With r2SCAN with HSE06 band edges, we obtain for the Nb_Ti defect in F₆TiZn (R3̄) (remark: further charges may be stable) a no-phonon line energy for hole trapping by the defect in charge state 0 of 5.16 eV, a relaxation energy for hole capture in charge state 0 of 1.17 eV, an avg. phonon energy (h⁺ capture at q = 0) of 71 meV, a lower limit on the Huang–Rhys factor for hole capture by a center of charge 0 of 16.5 and an emission peak energy for radiative hole capture in charge state 0 of 3.99 eV.

With r2SCAN with HSE06 band edges, we obtain for the Co_Ga defect in Al₂GaP₃ (Cc) (remark: further charges may be stable) a ZPL position for electron capture by a center of charge 0 of 1.75 eV, an E_rel (e⁻ capture at q = 0) of 0.12 eV, a PL band maximum ħω_max for radiative capture of a CBM electron in charge state 0 of 1.62 eV and an emission FWHM at room temperature for electron capture in charge state 0 of 0.19 eV.

Calculations on O on As's site in MgSiAsP (Cc) with r2SCAN with HSE06 band edges yield a ZPL position for electron capture by a center of charge +1 of 1.10 eV and a classical barrier for nonradiative electron capture in the +1 charge state of 0.01 eV.

Calculations on the V_Mg defect in CdMgTe₄Zn₂ (I4̄2m) with r2SCAN+rVV10 with HSE06 band edges (remark: further charges may be stable) yield a ZPL position for electron capture by a center of charge -1 of 1.40 eV, an E_rel (e⁻ capture at q = -1) of 0.28 eV, an average phonon energy ⟨ħω⟩ for electron trapping at a defect of charge -1 of 15 meV, a lower bound on the Huang–Rhys factor S for electron capture in charge state -1 of 19.5, a classical barrier for nonradiative electron capture in the -1 charge state of 1.11 eV and a PL band maximum ħω_max for radiative capture of a CBM electron in charge state -1 of 1.12 eV.

With r2SCAN+rVV10 with HSE06 band edges, we obtain for the La_Ca defect in CaF₆Sn₂ (P1̄) a no-phonon line energy for hole trapping by the defect in charge state 0 of 3.26 eV, a relaxation energy for hole capture in charge state 0 of 1.26 eV, an avg. phonon energy (h⁺ capture at q = 0) of 33 meV, a lower limit on the Huang–Rhys factor for hole capture by a center of charge 0 of 37.8, a classical NMP hole-capture barrier (initial charge state 0) of 0.80 eV and an emission peak energy for radiative hole capture in charge state 0 of 2.00 eV.

With r2SCAN with HSE06 band edges, we obtain for the Pd_C defect in cubic diamond (C) a ZPL position for electron capture by a center of charge +1 of 2.83 eV, an E_rel (e⁻ capture at q = +1) of 0.32 eV, an average phonon energy ⟨ħω⟩ for electron trapping at a defect of charge +1 of 91 meV, a lower bound on the Huang–Rhys factor S for electron capture in charge state +1 of 3.5, a classical barrier for nonradiative electron capture in the +1 charge state of 5.00 eV and a PL band maximum ħω_max for radiative capture of a CBM electron in charge state +1 of 2.51 eV.

Calculations on As on Cu's site in CuAsO4 (C2/m) with r2SCAN+rVV10 with HSE06 band edges (remark: further charges may be stable) yield a no-phonon line energy for hole trapping by the defect in charge state +1 of 1.28 eV, a relaxation energy for hole capture in charge state +1 of 0.66 eV, an avg. phonon energy (h⁺ capture at q = +1) of 42 meV, a lower limit on the Huang–Rhys factor for hole capture by a center of charge +1 of 15.8, a classical NMP hole-capture barrier (initial charge state +1) of 0.15 eV and an emission peak energy for radiative hole capture in charge state +1 of 0.62 eV.

With r2SCAN+rVV10 with HSE06 band edges, we obtain for the Se_Ga defect in CaGa₂Se₄ (I422) (remark: further charges may be stable) a ZPL position for electron capture by a center of charge 0 of 1.18 eV, an E_rel (e⁻ capture at q = 0) of 0.51 eV, an average phonon energy ⟨ħω⟩ for electron trapping at a defect of charge 0 of 19 meV, a lower bound on the Huang–Rhys factor S for electron capture in charge state 0 of 26.3, a classical barrier for nonradiative electron capture in the 0 charge state of 0.22 eV and a PL band maximum ħω_max for radiative capture of a CBM electron in charge state 0 of 0.67 eV.